DFT results

orthorhombic Mn<sub>2</sub>BaOTe<sub>2</sub> in Imm2 by harmonic phonons (r2SCAN+rVV10, with PBEsol+U's Born charges) -> upper-to-lower edge frequency ratio of the lowest phonon band gap (r2SCAN, 1 if no gap) 1.17, ZPVE (r²SCAN) 30.8 meV per atom, r2SCAN vibrational entropy at 298 K 226.8 J/(mol K), C<sub>v</sub> (r2SCAN, harmonic, T = 298 K) 138.6 J/(mol K)
orthorhombic HgNa<sub>2</sub>F<sub>6</sub> in Pnnm by harmonic phonons (r2SCAN, with PBEsol's Born charges) -> upper-to-lower edge frequency ratio of the lowest phonon band gap (r2SCAN, 1 if no gap) 1.15, ZPVE (r²SCAN) 41.6 meV per atom, r2SCAN vibrational entropy at 298 K 268.2 J/(mol K), C<sub>v</sub> (r2SCAN, harmonic, T = 298 K) 198.9 J/(mol K), harmonic ρc_v(298 K) from r2SCAN 2.502 MJ/(m³·K)